DFT results

Task: estimate the r²SCAN result for hexagonal SrSb₂O₆ in P6₃/mcm (T = 600 K).
Answer: frequency at which the normalised accumulated lattice thermal conductivity reaches 50% 68 cm^-1 and frequency at which the normalised accumulated lattice thermal conductivity reaches 90% 279 cm^-1

Q: What does r²SCAN give for tetragonal CaCs₂H₄ in I4/mmm (T = 300 K)?
A: The frequency at which the normalised accumulated lattice thermal conductivity reaches 50% is 36 cm^-1 and the frequency at which the normalised accumulated lattice thermal conductivity reaches 90% is 160 cm^-1.